First-principles data

According to r2SCAN+rVV10, Rb2AgPS4 (space group P-1) has a vibrational contribution to the entropy at 50 K of 56.8 J/(mol K), a vibrational contribution to the entropy at 100 K of 126.4 J/(mol K), a vibrational contribution to the entropy at 200 K of 226.4 J/(mol K), a vibrational contribution to the entropy at 298 K of 295.2 J/(mol K), a vibrational contribution to the entropy at 600 K of 427.2 J/(mol K) and a vibrational contribution to the entropy at 1000 K of 527.2 J/(mol K).
According to r²SCAN, Sr2Ir(OH)8 (space group P2_1/c) has a vibrational contribution to the entropy at 50 K of 23 J/(mol K), a vibrational contribution to the entropy at 100 K of 78 J/(mol K), a vibrational contribution to the entropy at 200 K of 190 J/(mol K), a vibrational contribution to the entropy at 298 K of 287 J/(mol K), a vibrational contribution to the entropy at 600 K of 509 J/(mol K) and a vibrational contribution to the entropy at 1000 K of 701 J/(mol K).
Experiment gives Ag3PO4 (cubic, P-43n) a standard entropy of 258 J/(mol K) (298 K). At the r²SCAN level, trisilver phosphate (Ag3PO4) (space group R3c) shows a vibrational contribution to the entropy at 50 K of 48.0 J/(mol K), a vibrational contribution to the entropy at 100 K of 104.0 J/(mol K), a vibrational contribution to the entropy at 200 K of 183.2 J/(mol K), a vibrational contribution to the entropy at 298 K of 240.8 J/(mol K), a vibrational contribution to the entropy at 600 K of 359.2 J/(mol K) and a vibrational contribution to the entropy at 1000 K of 455.2 J/(mol K).
According to r²SCAN, h-terbium indate (TbInO3) has a vibrational contribution to the entropy at 50 K of 8.0 J/(mol K), a vibrational contribution to the entropy at 100 K of 29.0 J/(mol K), a vibrational contribution to the entropy at 200 K of 73.0 J/(mol K), a vibrational contribution to the entropy at 298 K of 109.5 J/(mol K), a vibrational contribution to the entropy at 600 K of 186.5 J/(mol K) and a vibrational contribution to the entropy at 1000 K of 248.0 J/(mol K).